Calculated properties

r²SCAN+U predicts that Cd2CuK3F9 in C2/m has a largest sphere-integrated spin magnetisation of 0.81 μB. GLLB-SC predicts that GaAlTe2 in Cm (biaxially strained by +1.5% in the (001) plane) (remark: doubtful) has an electron effective mass of 0.31 m0. HSE06 predicts that Sn3Ga2Mg4 in P-1 has a calculated band gap of 0.00 eV. r2SCAN gives Al4Au3TiLa2 in P-4m2 an EFG asymmetry (La) of 1, a magnitude of CQ(La) of 29.9 MHz, a highest nuclear quadrupole resonance frequency of lanthanum of 5.72 MHz, a principal component of the electric field gradient at the titanium site of -2.83 ×10²¹ V/m² and an EFG asymmetry (Ti) of 0.00.